Calculated properties

Mg₃Ir₂CuIn₃ in P6̄2m, #189
functional: DFT (r2SCAN)
Ir 5d contribution to N(E_F) in states per eV per Ir atom: 0.48
Cu 3d contribution to N(E_F) in states per eV per Cu atom: 0.057
In 5s contribution to N(E_F) in states per eV per In atom: 0.069
In 5p contribution to N(E_F) in states per eV per In atom: 0.40